Computed values

Within PBEsol, VPd2Cu (space group I4/mmm, #139) is found to have a bulk modulus of 196 GPa.